First-principles data

formula; symmetry; theory; result
sodium ditellurite; C2/c, no. 15; HSE06; "computed Eg (direct) 4.11 eV; computed E_gap with SO coupling 4.05 eV; computed spin-orbit-corrected direct band-gap energy 4.07 eV"
In₂La₂BaS₇; Pbam, no. 55; revPBE+D3; computed Eg (direct) 1.31 eV
C12H16Cl2N2O; P-1; r2SCAN+rVV10; computed Eg (direct) 2.47 eV
MgAgAs-type SnAuSc; -; r2SCAN; "computed Eg (direct) 1.44 eV; computed E_gap with SO coupling 0.09 eV"